rhombohedral CdSnPAs (space group R3m)
functional: MACE-MPA-0 (machine-learned potential)
shear modulus (Hill average): 15.53 GPa
Young's modulus (Hill average): 41.82 GPa
elastic constant C11: 83.25 GPa
elastic constant C12: 48.14 GPa
elastic constant C13: 21.96 GPa
elastic constant C33: 67.68 GPa

tetragonal Ga$_4$GeSb$_2$Se (space group I$\bar{4}$2m)
functional: HSE06 + SOC
undoped conductivity over relaxation time (a, 300 K): 1.1e-05 ×10¹⁸ per Ω m s
undoped conductivity over relaxation time (a, 600 K): 0.011 ×10¹⁸ per Ω m s
undoped conductivity over relaxation time (a, 900 K): 0.16 ×10¹⁸ per Ω m s
undoped conductivity over relaxation time (c, 300 K): 1e-05 ×10¹⁸ per Ω m s
undoped conductivity over relaxation time (c, 600 K): 0.011 ×10¹⁸ per Ω m s
undoped conductivity over relaxation time (c, 900 K): 0.15 ×10¹⁸ per Ω m s

Ga₂TlNaTe₄ (space group I422, No. 97)
functional: HSE06 hybrid DFT
calculated least direct gap: 1.73 eV
calculated band gap with spin-orbit coupling: 1.37 eV
calculated least direct gap with spin-orbit coupling: 1.42 eV

cubic Cs$_2$HgF$_6$ (space group Fm$\bar{3}$m), Va$_\text{F}^{0}$ center, 36-atom cell, from the pure elements
functional: DFT (PBEsol)
defect formation energy: 0.58 eV